Formula	Space group	Theory	Remark	Magnetic moment per formula unit [μB]
monoclinic Ta2CoAl4	#8	PBEsol+SOC	-	0.48
MnCo3PbGe3	R3	PBEsol	another spin order may be lower	2.30